DFT results

According to r²SCAN+rVV10, ordered TlI<sub>1.5</sub>Br<sub>0.5</sub> (P4/mmm, no. 123) has a total (electronic + ionic) dielectric constant of 23.1.
According to r2SCAN, LiB<sub>6</sub>C (Amm2, no. 38) has a total (electronic + ionic) dielectric constant of 8.4.
At the PBE level, Cu2GaAlO4 (C2/m) shows a total (electronic + ionic) dielectric constant of 10.1.
At the PBEsol level, LaLuO3 (P-3m1) shows a total (electronic + ionic) dielectric constant of 27.2. In the lab, LaLuO3 (perovskite, Pnma) shows a static permittivity of 22 (single crystal).
According to r2SCAN, ordered Sc<sub>0.5</sub>In<sub>0.5</sub>N (R-3m, no. 166) (under 6 GPa) has a total (electronic + ionic) dielectric constant of 34.8.
According to PBEsol, HfGeO4 (P-421m) (+2.4% biaxial strain in the (001) plane, other dimensions held) has a total (electronic + ionic) dielectric constant of 29.0.
At the PBEsol level, ordered Mg<sub>0.5</sub>Cd<sub>0.25</sub>Zn<sub>0.25</sub>S (Pm, no. 6) shows a total (electronic + ionic) dielectric constant of 7.9.
At the r2SCAN level, ScGa<sub>2</sub>Al<sub>3</sub>N<sub>6</sub> (P3m1, no. 156) shows a total (electronic + ionic) dielectric constant of 9.7.
According to r2SCAN, TiGeO<sub>4</sub> (Pmn2<sub>1</sub>, no. 31) has a total (electronic + ionic) dielectric constant of 53.6.
According to PBEsol, Cd<sub>2</sub>BeSe<sub>3</sub> (I-4m2, no. 119) (remark: doubtful) has a total (electronic + ionic) dielectric constant of 10.7.
According to r²SCAN+rVV10, K3SbTe3 (P213) has a total (electronic + ionic) dielectric constant of 8.0.
At the PBEsol level, α-B<sub>6</sub>O (under uniaxial strain of +0.8% in the [1-100] direction) shows a total (electronic + ionic) dielectric constant of 6.5.